First-principles data

Formula & Space group & Method & Magnitude of the Sc quadrupole coupling constant [MHz] & Highest zero-field quadrupole resonance frequency of the Sc nuclei [MHz] & Principal component of the electric field gradient at the zinc site [×10²¹ V/m²] & η of the EFG at Zn & Magnitude of the Zn quadrupole coupling constant [MHz] & Highest zero-field quadrupole resonance frequency of the Zn nuclei [MHz] \\
\hline
GdScZn₄ & P6/mmm, no. 191 & r²SCAN & 6.67 & 1.43 & 6.27 & 0.00 & 18.5 & 5.55 \\